First-principles data

trigonal Li14P2N6O3 (P-3, trigonal), -1.2% (0001) biaxial strain; r2SCAN (remark: doubtful); hole mass (harmonic mean over directions): 2.317 m_e
rhombohedral Al7P2AsSb4 (R3m, rhombohedral); r2SCAN; hole mass (harmonic mean over directions): 0.270 m_e